Computed values

Q: What does GGA-PBEsol give for Pb2Hg2SeTe3 in P-4m2?
A: The volume of the unit cell (8 atoms) is 305.3 Å³.

Q: What does GGA-PBEsol give for Lu5ScBi3Te3 (lutetium scandium bismuth telluride) in Cm?
A: The unit-cell volume is 654.4 Å³ and the number of formula units Z is 2.

Q: What does r²SCAN give for CaIr4Zn2Ge2 (calcium iridium zinc germanide) in Immm?
A: The volume of the unit cell is 292.1 Å³ and the number of atoms in the cell is 18.

Q: What does r²SCAN give for Ba3Lu2W2O12 (barium lutetium tungsten oxide) in P-4m2?
A: The cell volume V is 281.6 Å³ and the number of atoms in the cell is 19.

Q: What does HSE06 give for CaGe3Te4 in Pm?
A: The cell volume (Z = 1) is 228.6 Å³.

Q: What does MACE-MPA-0 (machine-learned potential) give for C15 ScAl2 in Fd-3m?
A: The unit cell volume is 438.9 Å³, the number of atoms in the cell is 24 and the volume per atom is 18.29 Å³.

Q: What does GGA-PBEsol give for intermetallic K2Pt in Fm-3m (remark: doubtful: two programs disagree under PBEsol)?
A: The unit-cell volume (12 atoms) is 411.0 Å³.

Q: What does PET-MAD-S 1.6 (machine-learned potential) give for Zn4CI4 in I4/mmm?
A: The unit cell volume is 410.0 Å³ and the number of atoms in the cell is 18.

Q: What does r²SCAN give for In4BSb5 in R3m?
A: The volume of the unit cell (hexagonal axes, 30 atoms) is 956.6 Å³ and the volume per atom is 31.89 Å³.

Task: estimate the r²SCAN result for Li5Sb in P6/mmm.
Answer: cell volume V (Z = 1) 105.7 Å³

Task: estimate the r²SCAN result for intermetallic La3Au3Zn8 in C2/m.
Answer: unit-cell volume 551.3 Å³ and number of formula units Z 2

Q: What does BEEF-vdW give for V2Ir in Fd-3m?
A: The conventional cell volume is 322.9 Å³ and the number of atoms in the cell is 24.

Q: What does r2SCAN+D4 give for NbOBr2 in P2?
A: The conventional cell volume is 200.0 Å³ and the number of formula units Z is 2.

Task: estimate the PET-OMat-S (machine-learned potential) result for intermetallic Sc4HfPd5 in P4/mmm.
Answer: volume of the conventional unit cell 183.7 Å³ and number of atoms in the cell 10

Q: What does SevenNet-0 (machine-learned potential) give for intermetallic Pt2Al3 in P-3m1?
A: The unit cell volume (Z = 1) is 81.52 Å³.

Q: What does r2SCAN+rVV10 give for Zn2InAsSe2 in P3m1?
A: The unit cell volume is 146.9 Å³ and the number of formula units Z is 1.

Q: What does LDA give for InBSb2 in P-4m2?
A: The unit cell volume is 97.68 Å³, the number of atoms in the cell is 4 and the volume per atom is 24.42 Å³.

Task: estimate the r2SCAN+D4 result for intermetallic Al2Cu in P2_1/m.
Answer: unit cell volume (6 atoms) 84.03 Å³ and volume per atom 14.01 Å³

Q: What does AM05 give for Cu2AuIn in P4/mmm?
A: The unit cell volume is 60.21 Å³, the number of atoms in the cell is 4 and the volume per atom is 15.05 Å³.

Q: What does HSE06 give for RbMgH2Cl in P4/mmm?
A: The volume of the conventional unit cell is 93.68 Å³ and the number of atoms in the cell is 5.

Task: estimate the HSE06 result for GePb2SiC3Sn in P1.
Answer: unit cell volume 142.5 Å³ and number of atoms in the cell 8

Task: estimate the SG4 result for Cu6PbWSe8 (copper lead tungsten selenide) in F-43m.
Answer: unit cell volume (64 atoms) 1431 Å³

Task: estimate the SevenNet-l3i5+D3(BJ) (machine-learned potential) result for rubidium azide in P4/mmm.
Answer: cell volume (4 atoms) 78.23 Å³

Q: What does r²SCAN give for intermetallic Sr2Pt2ZnAl in Ibam?
A: The cell volume (24 atoms) is 555.6 Å³ and the volume per atom is 23.15 Å³.

Task: estimate the r2SCAN+rVV10 result for CsKSnClF3 in P21/m.
Answer: volume of the unit cell 330.4 Å³, number of atoms in the cell 14 and volume per atom 23.60 Å³

Q: What does r2SCAN+D3(BJ)-ATM give for intermetallic Mg3Pt4Zn in I4/mmm?
A: The volume of the unit cell is 239.3 Å³, the number of formula units Z is 2 and the volume per atom is 14.95 Å³.

Q: What does r²SCAN give for LuAuO2 (lutetium gold oxide) in P6_3/mmc?
A: The volume of the unit cell is 125.0 Å³, the number of formula units Z is 2 and the volume per atom is 15.62 Å³.

Task: estimate the GGA-PBEsol result for α-beryllia.
Answer: unit cell volume 27.40 Å³ and number of formula units Z 2

Task: estimate the SevenNet-0 (machine-learned potential) result for Co2Sn3Ge (cobalt tin germanide) in Pn-3m.
Answer: conventional cell volume 228.6 Å³, number of formula units Z 2 and volume per atom 19.05 Å³

Task: estimate the GGA-PBE result for wurtzite zinc(II) selenide in P6_3mc.
Answer: volume of the conventional unit cell 94.26 Å³ and number of atoms in the cell 4

Task: estimate the LDA result for B2 ScRu in Pm-3m.
Answer: unit cell volume (Z = 1) 30.94 Å³

Q: What does rMS-RPBEl give for In5AlN4P2 in R3?
A: The unit cell volume (hexagonal axes) is 648.0 Å³ and the number of atoms in the cell is 36.